Computed values

We ran vdW-DF3-opt2 on Zr3Ti6CN2 (space group C2/m) and found that its density of states N(E) averaged over approximately E_F ± 0.4 eV is 0.740 states/eV per atom. We ran DFT (r2SCAN) on Ca3AuGe3 (space group C2/m) and found that its plasma frequency ω_p is 2.63 eV, its root-mean-square Fermi velocity is 5.11 ×10⁵ m/s, its resistivity–mean free path product (ρλ) is 38.7 ×10⁻¹⁶ Ω m², its minimum plasma frequency is 1.41 eV, its ħω_p (max) is 3.65 eV and its product of resistivity and electron mean free path along the most favourable axis is 22.1 ×10⁻¹⁶ Ω m². We ran PET-OMat-S (machine-learned potential) on Ru3Al5 (space group C2/m) and found that its min. optical phonon freq. at Γ (imag. as negative) is 101.8 cm⁻¹. We ran hybrid DFT (HSE06) on C on O's site in MgSO4 (space group Cmcm) (site 8f at 0 0.25 0.06) and found that its transition level ε(+1/+2) measured from the VBM is 2.47 eV, its transition level ε(+1/+2) measured down from the CBM is 5.32 eV, its transition level ε(0/+1) measured from the VBM is 3.15 eV, its transition level ε(0/+1) measured down from the CBM is 4.64 eV, its transition level ε(-1/0) measured from the VBM is 4.80 eV and its transition level ε(-1/0) measured down from the CBM is 2.99 eV. We ran DFT (r2SCAN) on Ag2V2O7 (space group C2/c) and found that its V–O nearest-neighbor distance is 1.65 Å and its Ag–O nearest-neighbor distance is 2.09 Å. We ran HSE06 + spin-orbit coupling on an In0.4375Al0.5Ga0.0625As/GaSb0.375As0.625 heterostructure, strained to GaAs (110) and found that its VBO (In0.4375Al0.5Ga0.0625As relative to GaSb0.375As0.625) is -0.596 eV, its computed band gap E_g of In0.4375Al0.5Ga0.0625As is 1.354 eV and its computed band gap E_g of GaSb0.375As0.625 is 0.846 eV. We ran DFT (r2SCAN) on TiNb6Rh2 (space group C2/m) and found that its reflectance at 450 nm is 58 %, its reflectance at 550 nm is 66 %, its reflectance at 633 nm is 69 % and its reflectance at 650 nm is 70 %. We ran r²SCAN+rVV10 on MoNi2P3 (space group P-6m2) and found that its cell volume per atom is 12.9 Å^3/atom. We ran DFT (PBEsol) on PbRuTeO6 (space group P312) (5 GPa) and found that its min. optical phonon freq. at Γ (imag. as negative) is 92.61 cm⁻¹. When C4H14Cl4N2Sn (space group P21/c) is calculated with r²SCAN+rVV10 shifted to the HSE06 gap, the zero-frequency electronic refractive index is 1.68, the ion-clamped dielectric constant is 2.83, the real part of the complex refractive index at 589 nm is 1.70, the optical birefringence (λ → ∞) is 0.019, the double refraction for 589 nm light is 0.020 and the Abbe number V_d is 44. We ran DFT (r2SCAN) on HfRuRh2B (space group P4/mmm) and found that its plasma frequency ω_p is 3.52 eV, its root-mean-square Fermi velocity is 3.22 ×10⁵ m/s, its resistivity–mean free path product (ρλ) is 13.7 ×10⁻¹⁶ Ω m², its minimum plasma frequency is 3.08 eV, its ħω_p (max) is 4.27 eV and its product of resistivity and electron mean free path along the most favourable axis is 9.54 ×10⁻¹⁶ Ω m². When amorphous W71Mg29 is calculated with DFT (r2SCAN) (remark: a learned potential made the glass), the mass density (ρ) is 12.918 g/cc, the average number of nearest neighbors per atom is 12.5, the average bond distance is 2.929 Å and the ΔE_form is 0.482 eV/atom. When Li on top of GaAs (110) is calculated with DFT (r2SCAN), the interface energy E_int is -3.42 J/m^2. We ran r²SCAN+D4 on BaMg3O4 (space group Pm-3m) and found that its computed energy band gap is 0.81 eV. We ran DFT (PBEsol) on Pd3Sn (space group Pmmn) and found that its heat of formation is -0.52 eV/atom. When RbNaTiBr6 (space group P312) is calculated with r²SCAN+rVV10 shifted to the HSE06 gap, the direct absorption onset at α = 1 μm⁻¹ is 2.97 eV, the computed absorption onset energy minus bandgap is 0.05 eV, the direct absorption onset at α = 10 μm⁻¹ is 3.05 eV, the direct contribution to the absorption coefficient at 589 nm is 0.00 per μm and the ideal PCE at 0.5 μm absorber thickness (direct transitions only) is 4.8 %. We ran LAK on Sc2CuInO5 (space group P3m1) (3 GPa) and found that its computed energy band gap is 0.00 eV. We ran DFT (PBEsol) on Au7Al (space group Fm-3m) (remark: without LO-TO splitting) and found that its highest-frequency Γ mode without LO–TO splitting is 188 cm⁻¹. When Ir3Pt (space group P4/mmm) is calculated with DFT (r2SCAN), the heat of formation is 0.04 eV/atom. When holes in Al2WO6 (space group P-31m) is calculated with HSE06 + spin-orbit coupling, the maximum power factor divided by relaxation time at 300 K is 12 ×10¹⁰ W/(m K² s), the maximum power factor divided by relaxation time at 600 K is 39 ×10¹⁰ W/(m K² s) and the maximum power factor divided by relaxation time at 900 K is 66 ×10¹⁰ W/(m K² s). We ran mTASK on the (010) surface of Sr2CaIn2As4 (space group C2/m) (8.5 Å film) and found that its surface electron affinity is 3.10 eV. We ran DFT (r2SCAN) on Hf5FeSn3 (space group P63/mcm) and found that its average Bader volume per Hf atom is 16.6 Å^3, its average Bader volume per Fe atom is 18.0 Å^3 and its average Bader volume per Sn atom is 27.7 Å^3. We ran r²SCAN+rVV10 on xenotime YPO4 (space group I41/amd) and found that its heat of formation is -3.35 eV/atom. When HfPo (space group P63/mmc) is calculated with DFT (r2SCAN), the heat of formation is -0.17 eV/atom.